First-principles data

With r²SCAN, we obtain for strontium metagermanate [P63/mmc] a unit cell volume of 234.6 Å³ and a number of atoms in the cell of 20.
Calculations on PdTe5 [P2/m] with r²SCAN yield a unit cell volume (Z = 1) of 177.5 Å³.